Calculations on a-Ta20.1Ga11.8O68.1 with r²SCAN+rVV10 (remark: a learned potential made the glass; this method failed its lab check; its conductivities tend to be low) yield a Allen-Feldman thermal conductivity (100 K) of 0.341 W/(m K), a Allen-Feldman thermal conductivity (150 K) of 0.451 W/(m K), a Allen-Feldman thermal conductivity (200 K) of 0.531 W/(m K), a Allen-Feldman thermal conductivity (250 K) of 0.590 W/(m K), a Allen-Feldman thermal conductivity (400 K) of 0.695 W/(m K) and a Allen-Feldman thermal conductivity (500 K) of 0.731 W/(m K).
With r²SCAN+rVV10, we obtain for amorphous La36Si34Al30 oxynitride with 15% N (remark: a learned potential made the glass; this method failed its lab check; its conductivities tend to be low) a Allen-Feldman thermal conductivity (600 K) of 0.857 W/(m K).
Calculations on a-Sn15.1Zn14.3Ga10.4O60.2 with r²SCAN+rVV10 (remark: a learned potential made the glass; this method failed its lab check; its conductivities tend to be low) yield a Allen-Feldman thermal conductivity (600 K) of 0.935 W/(m K).
With r²SCAN+rVV10, we obtain for a-La12.8Nb11.4Hf9.4O66.4 (remark: a learned potential made the glass; this method failed its lab check; its conductivities tend to be low) a Allen-Feldman thermal conductivity (600 K) of 0.853 W/(m K).
With r²SCAN+rVV10, we obtain for amorphous Hf82Al18 oxide (remark: a learned potential made the glass; this method failed its lab check; its conductivities tend to be low) a Allen-Feldman thermal conductivity (100 K) of 0.400 W/(m K), a Allen-Feldman thermal conductivity (150 K) of 0.565 W/(m K), a Allen-Feldman thermal conductivity (200 K) of 0.696 W/(m K), a Allen-Feldman thermal conductivity (250 K) of 0.793 W/(m K), a Allen-Feldman thermal conductivity (400 K) of 0.956 W/(m K) and a Allen-Feldman thermal conductivity (500 K) of 1.01 W/(m K).
With r²SCAN+rVV10, we obtain for a-Hf13.7Zr10.5La7.6Mg4.3O64 (remark: a learned potential made the glass; this method failed its lab check; its conductivities tend to be low) a Allen-Feldman thermal conductivity (600 K) of 0.952 W/(m K).
With r²SCAN+rVV10, we obtain for a-PSe (atomic ratio P:Se = 12:88) (remark: a learned potential made the glass; this method failed its lab check; its conductivities tend to be low) a Allen-Feldman thermal conductivity (100 K) of 0.118 W/(m K), a Allen-Feldman thermal conductivity (150 K) of 0.123 W/(m K), a Allen-Feldman thermal conductivity (200 K) of 0.125 W/(m K), a Allen-Feldman thermal conductivity (250 K) of 0.126 W/(m K), a Allen-Feldman thermal conductivity (400 K) of 0.127 W/(m K) and a Allen-Feldman thermal conductivity (500 K) of 0.128 W/(m K).
Calculations on a-Si23.6P8.3O68.1 with r²SCAN+rVV10 (remark: a learned potential made the glass; the cells have voids; this method failed its lab check; its conductivities tend to be low) yield a Allen-Feldman thermal conductivity (100 K) of 0.407 W/(m K), a Allen-Feldman thermal conductivity (150 K) of 0.565 W/(m K), a Allen-Feldman thermal conductivity (200 K) of 0.678 W/(m K), a Allen-Feldman thermal conductivity (250 K) of 0.760 W/(m K), a Allen-Feldman thermal conductivity (400 K) of 0.909 W/(m K) and a Allen-Feldman thermal conductivity (500 K) of 0.964 W/(m K).
With r²SCAN+rVV10, we obtain for a-Ta21.4Hf5.6Nb2.3O70.6 (remark: a learned potential made the glass; this method failed its lab check; its conductivities tend to be low) a Allen-Feldman thermal conductivity (600 K) of 0.814 W/(m K).
Calculations on a-Hf17.5Si8Lu5.6Al3.8O65.1 with r²SCAN+rVV10 (remark: a learned potential made the glass; this method failed its lab check; its conductivities tend to be low) yield a Allen-Feldman thermal conductivity (600 K) of 0.777 W/(m K).
With r²SCAN+rVV10, we obtain for a-Si–Al–O–N (27.4 at.% Si, 12.9 at.% Al, 30.4 at.% O and 29.2 at.% N) (remark: a learned potential made the glass; this method failed its lab check; its conductivities tend to be low) a Allen-Feldman thermal conductivity (600 K) of 1.55 W/(m K).
Calculations on a-GeTeSe (atomic ratio Ge:Te:Se = 31:16:53) with r²SCAN+rVV10 (remark: a learned potential made the glass; this method failed its lab check; its conductivities tend to be low) yield a Allen-Feldman thermal conductivity (600 K) of 0.151 W/(m K).
Calculations on a-GeTeS (atomic ratio Ge:Te:S = 50:23:27) with r²SCAN+rVV10 (remark: a learned potential made the glass; this method failed its lab check; its conductivities tend to be low) yield a Allen-Feldman thermal conductivity (100 K) of 0.172 W/(m K), a Allen-Feldman thermal conductivity (150 K) of 0.184 W/(m K), a Allen-Feldman thermal conductivity (200 K) of 0.189 W/(m K), a Allen-Feldman thermal conductivity (250 K) of 0.192 W/(m K), a Allen-Feldman thermal conductivity (400 K) of 0.195 W/(m K) and a Allen-Feldman thermal conductivity (500 K) of 0.196 W/(m K).
With r²SCAN+rVV10, we obtain for a-SiBN:H (17 at.% Si, 37 at.% B, 31 at.% N and 15 at.% H, mass density 2.636 g cm⁻³) (remark: a learned potential made the glass; this method failed its lab check; its conductivities tend to be low) a Allen-Feldman thermal conductivity (600 K) of 1.61 W/(m K).
With r²SCAN+rVV10, we obtain for a-C:H (92 at.% C and 8 at.% H, mass density 3.156 g cm⁻³) (remark: a learned potential made the glass; the glass is under strong stress; this method failed its lab check; its conductivities tend to be low) a Allen-Feldman thermal conductivity (600 K) of 3.72 W/(m K).
With r²SCAN+rVV10, we obtain for a-AsS (atomic ratio As:S = 15:85) (remark: a learned potential made the glass; this method failed its lab check; its conductivities tend to be low) a Allen-Feldman thermal conductivity (600 K) of 0.153 W/(m K).